Simulation summary

Compound & Space group & Method & Remark & Result \\
\hline
Pb$_3$Zn$_2$S$_5$ & C2/m, #12 & PBEsol & - & unit cell volume 485.0 Å³; number of atoms in the cell 20 \\
MgCdS2 & P3m1 & PET-OMat-S (machine-learned potential) & - & unit cell volume 98.46 Å³; number of formula units Z 1 \\
Sr$_2$Mg$_2$HfScAu$_4$ & C222, #21 & PET-OMat-S (machine-learned potential) & - & unit cell volume (20 atoms) 497.0 Å³ \\
LiSr$_2$AgP$_2$ & Pmmn, #59 & PBEsol & - & cell volume V 264.6 Å³; number of atoms in the cell 12; volume per atom 22.05 Å³ \\
YBiO$_2$F$_2$ & P$\bar{4}$m2, #115 & SevenNet-0 (machine-learned potential) & - & volume of the conventional unit cell 86.36 Å³; number of formula units Z 1 \\
Ti$_4$IrN$_2$ & Cmcm, #63 & r2SCAN & - & unit cell volume (28 atoms) 346.1 Å³ \\
Cu2VTeS3 & Cm & HSE06+D3(BJ) & - & unit cell volume (14 atoms) 284.3 Å³ \\
Al5Sb4As & R3m & PBEsol & - & conventional cell volume (hexagonal axes, 30 atoms) 840.8 Å³ \\
Sc$_{10}$Ti$_{13}$N$_{27}$ & C2/m, #12 & r2SCAN & - & cell volume V (Z = 2) 1104 Å³ \\
GeSc$_2$Te$_4$ & I$\bar{4}$m2, #119 & LDA & - & cell volume V (Z = 2) 383.9 Å³; volume per atom 27.42 Å³ \\
Ba2CaWO6 & I4/m & PBEsol & - & conventional cell volume (20 atoms) 293.2 Å³ \\
LaIrGe & P4/nmm, #129 & PET-OMat-S (machine-learned potential) & - & unit-cell volume (6 atoms) 134.6 Å³ \\
ordered Sn$_{0.5}$Ge$_{0.5}$ & P$\bar{6}$m2, #187 & LDA & - & unit cell volume 108.8 Å³; number of atoms in the cell 4 \\
Na$_3$LiAg$_4$Cl$_8$ & R$\bar{3}$m, #166 & r2SCAN & - & unit cell volume (hexagonal axes) 1016 Å³; number of formula units Z 3 \\
SnZn$_6$O$_7$ & Imm2, #44 & MACE-MPA-0 (machine-learned potential) & - & conventional cell volume (28 atoms) 371.6 Å³ \\
RhIr$_2$Mg$_3$ & P4/mmm, #123 & MS-B86bl & - & unit cell volume 89.45 Å³; number of formula units Z 1 \\
ScYAl2N4 & P-42m & PBEsol & - & unit-cell volume (Z = 1) 104.6 Å³ \\
CuAg & Pmmn & PET-OMAD-S (machine-learned potential) & - & unit cell volume 56.66 Å³; number of atoms in the cell 4 \\
Ca$_3$ScZr$_2$As$_6$ & C2/m, #12 & r2SCAN & - & cell volume V (Z = 2) 556.6 Å³ \\
PbSnI6 & R3 & rev-vdW-DF2 & - & unit cell volume (hexagonal axes, Z = 3) 1004 Å³; volume per atom 41.82 Å³ \\
ordered Rb$_{0.5}$Li$_{0.5}$Cl & Cmcm, #63 & r2SCAN & - & conventional cell volume (16 atoms) 428.4 Å³ \\
CrGa & P2$_1$3, #198 & PBEsol & not the ground state; doubtful & unit cell volume 104.4 Å³; number of atoms in the cell 8 \\
Nb$_4$CoPt$_3$ & Pmm2, #25 & r2SCAN & - & unit cell volume 127.0 Å³; number of formula units Z 1; volume per atom 15.87 Å³ \\
Si$_3$GeO$_8$ & I$\bar{4}$2m, #121 & rev-vdW-DF2 & - & cell volume V 263.3 Å³; number of formula units Z 2; volume per atom 10.97 Å³ \\